[DFT-r2SCAN] Ag1 Al1 S2 in Pna2_1, under 4 GPa pressure: largest S–ligand distance in the first coordination shell = 2.535 angstrom, volume strain ε_V = -5.079 %